Calculated properties

- cubic yttrium hexaboride (111) deposited on trigonal calcium metaantimonate (11-20): r²SCAN+rVV10 (remark: this method failed a lab check: work of separation) work of separation 2.34 J/m²
- P63/mmc Zr(10-11) on R-3m TlBiTe2(01-12): r²SCAN+rVV10 shortest distance across 2.85 Å, interface dipole -1.07 eV
- fcc Rh: r2SCAN bulk modulus 284 GPa; vs observed: bulk modulus 276 GPa (fcc)
- W2FeAl2Si4 (space group I4/mmm, #139): r2SCAN density 8.18 g/cm³, energy above competing phases 34 meV/atom, cohesive energy 5.42 eV/atom, states at Fermi level 0.23 per eV per atom
- GeSi2C3 (space group P3m1): PBEsol volume 10.8 Å³/atom
- MgCd2ZnSe4 (space group I-4, #82), V(Se): DD-RSH-CAM (remark: further charges may be stable) transition level above valence band (+2/0) 1.66 eV, transition level below conduction band (+2/0) 1.19 eV
- C11H14N4O9Zn (space group P-1, #2): r²SCAN+rVV10 energy above hull 144 meV/atom, cohesive energy 4.83 eV/atom, density 1.85 g/cm³
- AuBr2 (space group P-1, #2): r²SCAN with spin–orbit coupling valence spin splitting 0.00 meV, valence spin splitting coefficient α 0.00 eV Å, conduction spin splitting 0.00 meV, conduction spin splitting coefficient α 0.00 eV Å
- Mn3CrSe6 (space group R-3): r2SCAN largest atomic moment 4.07 μB, magnetisation 0.83 T, size of the spin polarisation at Fermi level 100 %, lead of parallel spins over the best other order 55 meV per magnetic atom
- Cd2OTe (space group I-42d, #122), +1.5% (001) biaxial strain: r2SCAN strain normal to the (001) plane -2.407 %
- La12Ir5Pt2 (space group C2/m, #12): r2SCAN states at the Fermi level per eV per atom of its element (La 5d) 0.84, states at the Fermi level per eV per atom of its element (La 4f) 0.079, states at the Fermi level per eV per atom of its element (Ir 5d) 0.17, states at the Fermi level per eV per atom of its element (Pt 5d) 0.064
- Ir2PtNiAl4 (space group P4mm, #99): PBEsol lowest optical phonon at the zone centre (negative if imaginary) 62.41 cm⁻¹
- Y5Al3C4 (space group P4/mbm, #127): r2SCAN highest mode slope 8.9 cm-1/GPa, highest mode Gruneisen parameter 1.66, least Gruneisen parameter of modes from 50 cm-1 -0.1, bulk modulus 108 GPa
- Mg2InSbN4 (space group Pmn21): r2SCAN (remark: signs depend on the cell's orientation) electrons' part of the Pockels coefficient (r33) -0.34 pm/V, electrons' part of the Pockels coefficient (r23) -0.39 pm/V, electrons' part of the Pockels coefficient (r13) -0.17 pm/V, electrons' part of the Pockels coefficient (r51) -0.18 pm/V, electrons' part of the Pockels coefficient (r42) -0.35 pm/V
- YScGeO5 (space group C2/c, #15): r2SCAN field gradient Vzz (Ge) 3.08 ×10²¹ V/m², field gradient's asymmetry (Ge) 0.57, quadrupole coupling size (Ge) 14.6 MHz, highest NQR line (Ge) 2.37 MHz
- C24H19NO5S (space group P1): HSE06 calculated band gap 3.67 eV
- CaPt2Si4 (space group Pnma, #62): r2SCAN reflectance (450 nm) 50 %, reflectance (550 nm) 49 %, reflectance (633 nm) 49 %, reflectance (650 nm) 49 %
- MgS (space group R3m, #160): r2SCAN electron Frohlich coupling 0.897, electron polaron binding 49 meV, electron polaron mass 0.33 m_e, mean longitudinal polar phonon 54 meV
- LiEu4B3N6 (space group Im-3m, #229): HSE06 calculated least direct gap 1.12 eV
- Mg2PtSi (space group P63/mmc), (10-10) surface, ending in Mg2Pt over Mg2Pt: r2SCAN work function 3.64 eV
- KAuSe2O8 (space group P-1, #2): PBEsol bulk modulus 11 GPa
- C16H13BN2 (space group P21): r²SCAN+rVV10 shifted to the HSE06 gap onset of direct absorption at 1 per μm 2.92 eV, calculated onset above band gap 0.03 eV, onset of direct absorption at 10 per μm 3.34 eV, direct absorption at 589 nm 0.00 per μm, efficiency of an ideal solar cell 0.5 μm thick by direct absorption 5.3 %
- ordered Ga1.5Al0.5O3 (space group R-3, #148): r2SCAN mean Bader charge (Ga) 2.01 e, mean Bader charge (Al) 2.59 e, mean Bader charge (O) -1.43 e
- SrCoRuSi2 (space group I-4m2, #119): r2SCAN (remark: metallic, and in good metals electrons carry most of the heat) bulk over shear modulus 1.22, longitudinal sound speed 5.47 km/s, transverse sound speed 3.42 km/s, mean sound speed 3.77 km/s, Debye temperature 432 K, minimum lattice thermal conductivity 1.0 W/(m K)